DFT results

Compound  Space group  Case  Functional  Remark  Result
Sr3Al3NbSi2O14  P321  at 300 K  DFT-r2SCAN  -  lattice thermal conductivity 2.6 W m⁻¹ K⁻¹; lattice contribution to thermal conductivity in the isotopically pure limit 2.6 W m⁻¹ K⁻¹; lattice thermal conductivity at a grain size of 100 nm 2.2 W m⁻¹ K⁻¹; lattice contribution to the thermal diffusivity 1.2 mm²/s; volumetric heat capacity at constant volume 2.26 MJ/(m³ K); anharmonic phonon line width in % of frequency (heat-capacity-weighted average) 2.1
Li2CuO2  Immm  (103) surface, ending in Li over O, from the bulk band edges  DFT-r2SCAN  -  surface electron affinity 3.12 eV
C8H8CuN6O4  P21/c, #14  XPS N 1s signal, reference: TiN, in space group 225  DFT-r2SCAN  -  E_B measured from E_VBM 398.95 eV; core-level shift 1.78 eV; initial-state contribution to the binding energy shift 0.18 eV; final-state contribution to the CLS 1.61 eV
Cs2Pt  P63/mmc, #194  holes in the valence band  r²SCAN+SOC  The undoped crystal's own electrons and holes change the coefficient by 10 μV/K or more up to 10¹⁸ per cm³ at 900 K, and the second set's often at heavier doping and lower temperature too. Those values hang on the gap, and on giving electrons and holes the same relaxation time. HSE06 gives these bands a gap of 2.17 eV; The holes are so heavy that they may hop rather than move in bands, which the calculation assumes  Seebeck coefficient at 300 K and a carrier concentration of 1e+18 cm⁻³ 780 μV/K; Seebeck coefficient at 300 K and a carrier concentration of 1e+19 cm⁻³ 582 μV/K; Seebeck coefficient at 300 K and a carrier concentration of 1e+20 cm⁻³ 387 μV/K; Seebeck coefficient at 300 K and a carrier concentration of 1e+21 cm⁻³ 210 μV/K